Simulation summary

formula, space group, theory, result
L21 Cu2MnAl, -, BEEF-vdW, cell volume V (Z = 4) 214.2 Å³; volume per atom 13.39 Å³
Ba2UNiO6, Fm-3m, PBEsol+U, cell volume V (Z = 4) 573.3 Å³; volume per atom 14.33 Å³
YI3, R-3, r2SCAN+D3(BJ), cell volume V (hexagonal axes) 1026 Å³; number of formula units Z 6; volume per atom 42.76 Å³
Li2Al, C2/m, r2SCAN+SOC, cell volume V (Z = 4) 203.8 Å³